Computed values

* Mg2GaInZn4 [P-1]: PET-OMAD-S (machine-learned potential) cell volume V 139.8 Å³, number of formula units Z 1, volume per atom 17.48 Å³
* AsTeS2 [P1]: r²SCAN+rVV10 unit-cell volume (Z = 2) 232.7 Å³, volume per atom 29.09 Å³
* IrRuSc2 [Cmmm]: GGA-PBEsol (remark: doubtful: it relaxed to a cell whose proportions differ from the given one's by over 8%) volume of the conventional unit cell (Z = 2) 127.9 Å³
* YAl2Si2 [P-3m1]: GGA-PBEsol cell volume 98.09 Å³, number of atoms in the cell 5
* TaBiCd2O6 [R-3]: GGA-PBE unit-cell volume (hexagonal axes, 30 atoms) 426.2 Å³
* WTeO6 [Cmmm]: GGA-PBEsol unit cell volume 708.8 Å³, number of formula units Z 6
* RuBiAgO4 [Pmna]: r²SCAN+rVV10 unit cell volume 404.0 Å³, number of atoms in the cell 28, volume per atom 14.43 Å³
* BiZn [Pbca]: GGA-PBEsol unit cell volume 420.4 Å³, number of atoms in the cell 16, volume per atom 26.27 Å³
* Ni2CoPd [P-6m2]: PET-OMat-S (machine-learned potential) conventional cell volume (Z = 1) 48.46 Å³
* BiMg2S [R-3m]: LDA unit cell volume (hexagonal axes, 12 atoms) 254.5 Å³
* AlIrSr2 [R3m]: r²SCAN+rVV10 cell volume V (hexagonal axes, Z = 3) 391.7 Å³
* SnInK [F-43m]: GGA-PBE cell volume V (12 atoms) 414.0 Å³